Calculations on GaPu3 (space group Pm-3m, #221) with EV93 (remark: not the ground state) yield a total magnetic moment of 16.99 μB per formula unit.